First-principles data

Calculations on SbAsTe$_{3}$ [C2/m, monoclinic] with perturbation theory (r²SCAN) yield an ε$_{∞}$ used in AMSET of 27.0.
With HSE, we obtain for a neutral In interstitial in AlInCu$_{2}$O$_{4}$ [Pmma, orthorhombic] (supercell size: 32 atoms) a theoretical maximum gap around the Fermi energy of 0.566 eV and a theoretical E$_{LUMO}$ − E$_{HOMO}$ of 0.000 eV.
With r²SCAN+rVV10, we obtain for Bi$_{2}$Sr$_{5}$Te$_{2}$S$_{6}$ [P$\bar{3}$m1, trigonal] (T = 300 K) an upper cut-off frequency enclosing 50% of the integrated spectral thermal conductivity κ(ω) of 43 1/cm and an upper cut-off frequency enclosing 90% of the integrated spectral thermal conductivity κ(ω) of 122 1/cm.
Calculations on the N 1s core level of Al$_{7}$YN$_{8}$ [Cm, monoclinic] (reference: TiN, in space group 225) with r²SCAN yield a binding energy below the valence band edge of 394.94 eV, a ΔBE of -2.23 eV, an initial-state term of the binding energy shift ΔE$_{B}$ of -3.59 eV and a final-state relaxation component of ΔBE of 1.36 eV.
With r²SCAN, we obtain for Rh$_{3}$NaFr$_{2}$F$_{12}$ [R$\bar{3}$m, rhombohedral] a NN Rh–F separation of 1.96 Å, a NN Na–F separation of 2.25 Å and a NN Fr–F separation of 3.12 Å.
With HSE, we obtain for the O 1s core level of Ruddlesden–Popper Ti$_{2}$Sr$_{3}$O$_{7}$ a binding energy below the valence band edge of 526.31 eV.
With GGA-PBEsol, we obtain for KLiGeF6 [P312] a wavenumber of the lowest-lying optical phonon at the Brillouin zone centre (negative if imaginary) of 87.52 1/cm, an average electronic part of the relative permittivity of 1.923, an isotropically averaged refractive index n(λ → ∞) of 1.387 and an optical birefringence (extraordinary minus ordinary) of -0.016.
With r²SCAN+rVV10, we obtain for USr$_{2}$S$_{4}$ [Pbam, orthorhombic] a width of the fully spin-polarized energy window below the VBM of 1.57 eV and a CBM offset between the two spin channels of 0.91 eV.
Calculations on ZnRu$_{3}$Sc$_{2}$ [R$\bar{3}$m, rhombohedral] with r²SCAN yield a NN Ru–Zn separation of 2.56 Å and a NN Sc–Ru separation of 3.02 Å.
With OFR2, we obtain for Fe3Si2 [R-3m] a net spin moment of 0.98 μ_B/atom.
Calculations on C6H8N2 [P21/c] with r²SCAN+rVV10 yield an E$_{hull}$ of 167 meV per atom, an atomisation energy per atom of 4.71 eV per atom and a mass per unit volume of 1.29 g/cm³.
With GGA-PBEsol, we obtain for CuAg$_{2}$SbSe$_{4}$ [I$\bar{4}$, tetragonal] a Voigt–Reuss–Hill shear modulus of 14.58 GPa, an E$_{Hill}$ of 40.40 GPa, a C$_{11}$ of 71.78 GPa, a C$_{12}$ of 55.06 GPa, a C$_{13}$ of 52.72 GPa and a C$_{33}$ of 67.19 GPa.
With r²SCAN+U, we obtain for VZr$_{2}$Ba$_{3}$O$_{9}$ [C2/m, monoclinic] (T = 600 K) a cubic anharmonic force as a percentage of the harmonic force at classical thermal displacements of 20, a percent 4-phonon contribution to τ⁻¹ of heat-carrying phonons of 13 and a percentage of lattice thermal conductivity from wave-like tunnelling of 31.
Calculations on Bi$_{3}$Au$_{4}$Sb [Pm$\bar{3}$m, cubic] with r²SCAN+rVV10 yield an Au 5d PDOS at E$_{F}$ (states/eV/Au atom) of 0.12, a Bi 6s PDOS at E$_{F}$ (states/eV/Bi atom) of 0.020, a Bi 6p PDOS at E$_{F}$ (states/eV/Bi atom) of 0.71, a Sb 5s PDOS at E$_{F}$ (states/eV/Sb atom) of 0.029 and a Sb 5p PDOS at E$_{F}$ (states/eV/Sb atom) of 0.67.
With HSE, we obtain for AmRbFr$_{2}$F$_{6}$ [R$\bar{3}$m, rhombohedral] a theoretical bandgap of 3.72 eV.
Calculations on a FeTiSb(1 0 1) slab [P4$_{2}$/mmc, tetragonal] with r²SCAN yield a surface energy σ of 1.40 J/m^2.
With r²SCAN, we obtain for the (100) surface of LiBa3Cu2Se2SF3 [Pmmn] a surface energy σ of 0.52 J/m^2.
With r²SCAN, we obtain for TiP3TeO12 [R3c] an average atomic basin volume of titanium from Bader analysis of 6.8 Å3, an average atomic basin volume of phosphorus from Bader analysis of 2.8 Å3, an average atomic basin volume of tellurium from Bader analysis of 10.7 Å3 and an average atomic basin volume of oxygen from Bader analysis of 16.4 Å3.
Calculations on K2BaRuO4 [I-4m2] with r²SCAN yield an electric field gradient V$_{zz}$ at Ba of 1.70 ×10²¹ V/m², an asymmetry parameter η of the Ba EFG tensor of 0.00, an abs(C$_{Q}$) for Ba of 9.72 MHz, a highest nuclear quadrupole resonance frequency of barium of 4.86 MHz, an electric field gradient V$_{zz}$ at Ru of 1.23 ×10²¹ V/m² and an asymmetry parameter η of the Ru EFG tensor of 0.00.
With r²SCAN+rVV10, we obtain for V$_{2}$SiS$_{4}$ [Fd$\bar{3}$m, cubic] a shear modulus of 52 GPa and an elastic modulus of 133 GPa.
Calculations on CeCoGe3 [Fmm2] with LDA yield a density of states within about 0.4 eV of the Fermi energy of 2.119 states/eV per atom.
With BEEF-vdW, we obtain for Ga$_{3}$Ni$_{6}$Nb$_{2}$Hf [Immm, orthorhombic] (remark: doubtful: the cell and its end members may not have kept one structure) a NbNi$_{2}$Ga–HfNi$_{2}$Ga mixing energy (Fm$\bar{3}$m endmembers as reference) of -3.794 meV per atom.
Calculations on Ac$_{2}$Si$_{3}$O$_{9}$ [I23, cubic] with HSE yield a theoretical bandgap of 3.09 eV.
Calculations on the (10-11) surface of β-USi2 [P6/mmm] with RPBE yield an E$_{ads}$(H) from RPBE of -0.01 eV.
Calculations on Rh$_{3}$CuCa$_{2}$O$_{8}$ [Cm, monoclinic] with r²SCAN yield an average phonon frequency of the Ca atoms of 229 1/cm, an average phonon frequency of the Cu atoms of 171 1/cm, an average phonon frequency of the Rh atoms of 250 1/cm and an average phonon frequency of the O atoms of 451 1/cm.
Calculations on Au$_{4}$Pd$_{3}$Mn$_{2}$ [C2/m, monoclinic] with r²SCAN yield an absolute local spin moment on Mn including SOC of 4.25 μB.
Calculations on C$_{5}$H$_{4}$N$_{2}$O$_{3}$S$_{2}$ [P$\bar{1}$, triclinic] (at 2 GPa) with r²SCAN+rVV10 yield an electron effective mass of 1.98 m_e.
Calculations on the trigonal thulium oxysulfide (0001)/cubic gallium phosphide (111)B interface with r²SCAN+rVV10 yield a work per unit area to separate the interface into two free surfaces of 1.16 J/m^2, a minimum distance across the interface d$_{min}$ of 1.81 Å and an interface dipole potential of -0.19 eV.
Calculations on a Se vacancy in Ge$_{4}$Se$_{9}$ [Pca2$_{1}$, orthorhombic] (site 4a: 0.15 0.3 0.09) with r²SCAN+rVV10 with HSE06 band edges (remark: further charges may be stable) yield a zero-phonon line (ZPL) for hole capture at q = -1 of 1.71 eV, a d$_{FC}$ (hole capture, initial charge state -1) of 0.58 eV, an average vibrational quantum for hole capture by a center of charge -1 of 14 meV, a lower limit of the Huang-Rhys parameter for hole capture at q = -1 of 40.4, a ΔE$_{b}$ (classical, nonradiative hole capture, q = -1) of 0.55 eV and a vertical emission energy for radiative hole capture by the -1 state of 1.13 eV.
With r²SCAN+U+rVV10 and HSE06, we obtain for Co(BF4)2 [C2/c] an ion-clamped dielectric constant of 1.91, an ionic dielectric constant ε$_{ion}$ of 1.57, an optical index n of 1.38, a double refraction of 0.047, a below-gap reflectance of 0.026 and an electronic polarisability of 6.91 Å³ per formula unit.
With r²SCAN, we obtain for YCuSTe [R-3m] a wavenumber of the lowest-lying optical phonon at the Brillouin zone centre (negative if imaginary) of 11.48 1/cm.
With r²SCAN, we obtain for CrWV$_{2}$ [Immm, orthorhombic] a volume-specific absorption cross-section σ$_{abs}$/V of a small sphere in H₂O (400–700 nm) of 9.7 μm²/μm³ and a volume-specific absorption cross-section σ$_{abs}$/V of a small sphere in H₂O (700–1350 nm) of 4.4 μm²/μm³.